Calculated properties

| Compound | Symmetry | Functional | Calculated band gap [eV] |
|---|---|---|---|
| Cu2SiTe3 | Imm2 | MS2 | 0.00 |